Compound & Symmetry & Theory & States at the Fermi level [per eV per atom] \\
\hline
orthorhombic Hf3SiN & Cmcm & DFT (r2SCAN) & 0.40 \\
monoclinic Pd3Au4Zn & C2/m & DFT (r2SCAN) & 0.36 \\
cubic Ca3Pd4Sn4 & I-43m & DFT (r2SCAN) & 0.51 \\
Cu3GaSe4 & I-42m & DFT (r2SCAN) & 0.71 \\
rhombohedral Ti4Co3Ir & R-3m & DFT (r2SCAN) & 0.68 \\
orthorhombic Sr2Rh3Ge5 & Ibam & DFT (r2SCAN) & 0.43 \\
tetragonal LaBiS & P4/nmm & r2SCAN+rVV10 & 0.11 \\
Ti4CN3 & R-3m & DFT (r2SCAN) & 0.35 \\
Zr2Ni3Ge & P63/mmc & DFT (r2SCAN) & 0.77 \\
trigonal MnFe & P-3m1 & DFT (r2SCAN) & 0.86 \\
tetragonal ZrRh5In2 & I4/mmm & DFT (r2SCAN) & 0.68 \\
dhcp Y & P63/mmc & DFT (r2SCAN) & 1.33 \\
LuNiPb & P-62m & DFT (r2SCAN) & 0.34 \\
YZrTi & Pmmn & DFT (r2SCAN) & 0.34 \\
rhombohedral Ta4C2N & R-3m & DFT (r2SCAN) & 0.29 \\
cubic CmAg5 & F-43m & DFT (r2SCAN) & 0.53 \\